At the a learned potential, on a structure that the potential relaxed and DFT didn't level, Au2Sc3Ta2N4 (space group P-3m1) shows a volume by a learned potential, on a structure that it relaxed and DFT didn't of 12.72 Å³ per atom, a formation energy by a learned potential, on a structure that it relaxed and DFT didn't of -1.386 eV per atom and an energy above rivals by a learned potential, on a structure that it relaxed and DFT didn't of 160 meV per atom.

According to a learned potential, on a structure that the potential relaxed and DFT didn't, Re5Ru4Zn6 intermetallic (space group P-3c1) has a volume by a learned potential, on a structure that it relaxed and DFT didn't of 14.28 Å³ per atom, a formation energy by a learned potential, on a structure that it relaxed and DFT didn't of -0.002 eV per atom and an energy above rivals by a learned potential, on a structure that it relaxed and DFT didn't of 108 meV per atom.

At the a learned potential, on a structure that the potential relaxed and DFT didn't level, CsZr18Ga4Pb2Si12 (space group Immm) shows a volume by a learned potential, on a structure that it relaxed and DFT didn't of 19.36 Å³ per atom, a formation energy by a learned potential, on a structure that it relaxed and DFT didn't of -0.804 eV per atom and an energy above rivals by a learned potential, on a structure that it relaxed and DFT didn't of 38 meV per atom.

According to a learned potential, on a structure that the potential relaxed and DFT didn't, LiCrHB2O6 (space group C2/c) has a volume by a learned potential, on a structure that it relaxed and DFT didn't of 7.08 Å³ per atom, a formation energy by a learned potential, on a structure that it relaxed and DFT didn't of -2.158 eV per atom and an energy above rivals by a learned potential, on a structure that it relaxed and DFT didn't of 162 meV per atom.